Calculated properties

crystal  symmetry  theory  result
CaCuAl  Pbcm  r²SCAN  ΔE_hull 25 meV per atom; cohesive energy per atom 3.46 eV atom⁻¹; total density of states (TDOS) at E_F 0.48 per eV per atom; bare electronic specific heat coefficient γ 3.39 mJ/(mol K²); density ρ 3.62 g/cm3
Li-Au-Pb-Sn compound Li4Au2PbSn  P-4m2  r²SCAN  ΔE_hull 0.0 meV per atom; cohesive energy per atom 2.90 eV atom⁻¹; total density of states (TDOS) at E_F 0.25 per eV per atom; bare electronic specific heat coefficient γ 4.80 mJ/(mol K²); density ρ 8.78 g/cm3; formation energy per atom including spin-orbit coupling -0.506 eV atom⁻¹
Ag-Au-In compound Ag2Au6In  C2/m  r²SCAN  ΔE_hull 19 meV per atom; cohesive energy per atom 3.28 eV atom⁻¹; total density of states (TDOS) at E_F 0.27 per eV per atom; bare electronic specific heat coefficient γ 5.67 mJ/(mol K²); density ρ 15.63 g/cm3; formation energy per atom including spin-orbit coupling -0.089 eV atom⁻¹
Mg-Zr compound Mg5Zr4  I4/mmm  r²SCAN  ΔE_hull 33 meV per atom; cohesive energy per atom 3.47 eV atom⁻¹; total density of states (TDOS) at E_F 0.52 per eV per atom; bare electronic specific heat coefficient γ 10.89 mJ/(mol K²); density ρ 3.94 g/cm3
Y-Ti-Pt-Ga compound Y2TiPt4Ga3  P-4m2  r²SCAN  ΔE_hull 54 meV per atom; cohesive energy per atom 5.47 eV atom⁻¹; total density of states (TDOS) at E_F 0.68 per eV per atom; bare electronic specific heat coefficient γ 16.0 mJ/(mol K²); density ρ 10.97 g/cm3; formation energy per atom including spin-orbit coupling -1.041 eV atom⁻¹
barium gold aluminum silicide (Ba2Au4AlSi3)  P-4m2  r²SCAN  ΔE_hull 66 meV per atom; cohesive energy per atom 4.06 eV atom⁻¹; total density of states (TDOS) at E_F 0.38 per eV per atom; bare electronic specific heat coefficient γ 9.0 mJ/(mol K²); density ρ 9.06 g/cm3; formation energy per atom including spin-orbit coupling -0.549 eV atom⁻¹
Co-Pd-Pt compound Co2Pd8Pt  C2/m  r²SCAN  ΔE_hull 26 meV per atom; cohesive energy per atom 4.38 eV atom⁻¹; total density of states (TDOS) at E_F 0.91 per eV per atom; bare electronic specific heat coefficient γ 23.6 mJ/(mol K²); density ρ 12.17 g/cm3; formation energy per atom including spin-orbit coupling -0.017 eV atom⁻¹
La6AsP3S2  C2/m  r2SCAN+rVV10  ΔE_hull 6 meV per atom; cohesive energy per atom 5.85 eV atom⁻¹; total density of states (TDOS) at E_F 0.31 per eV per atom; bare electronic specific heat coefficient γ 8.6 mJ/(mol K²); density ρ 5.43 g/cm3